First-principles data

Within HSE06, Al$_5$GaP$_5$As (P1) is found to have a unit-cell volume of 250.6 Å³ and a number of formula units Z of 1.
AgAsS (Pnma) was studied in r2SCAN, where its unit-cell volume equals 281.0 Å³ and its number of atoms in the cell equals 12.